Formula & Symmetry & System & Functional & Remark & Result \\
\hline
Ti$_6$Ge$_2$Pt & P$\bar{6}$2m & on the lattice of Ti6Ge2Si & r2SCAN & - & N(E) within ~0.2 eV of E$_F$ 1.188 states/eV per atom; modulus of rigidity (Hill average) 60.06 GPa; Young's modulus (Voigt–Reuss–Hill average) 160.2 GPa; C11 259.1 GPa; C12 129.3 GPa; C13 139.2 GPa \\
CaIrRuSn$_2$ & I$\bar{4}$m2 & - & r2SCAN & - & N(E) within ~0.2 eV of E$_F$ 0.513 states/eV per atom \\
ScAgZnAl & F$\bar{4}$3m & +2% biaxial strain in the (001) plane & OFR2 & doubtful: the average over energy may be far from the value at the Fermi level itself, and can even change the other way & N(E) within ~0.2 eV of E$_F$ 0.307 states/eV per atom \\
SrAg2Ge2 & I4/mmm & - & r2SCAN+SOC & - & N(E) within ~0.2 eV of E$_F$ 0.293 states/eV per atom \\